First-principles data

Crystal  Space group  Case  Functional  Remark  Formation energy ΔE<sub>f</sub> with the Fermi level at the center of the bandgap [eV]
tetragonal Cu<sub>2</sub>BeSiSe<sub>4</sub>  I-42m, #121  Si-on-Be antisite, growth conditions most conducive to defect formation  r2SCAN with HSE06 band edges  further charges may be stable  2.01